First-principles data

When monoclinic Na2BiSbSe4 (space group No. 10) is calculated with r2SCAN+rVV10, the cell volume (Z = 1) is 207.0 Å³ and the volume per atom is 25.88 Å³. When trigonal RbKBa5MgFe4W2O19 (space group No. 156) is calculated with r2SCAN, the unit cell volume (Z = 1) is 491.7 Å³.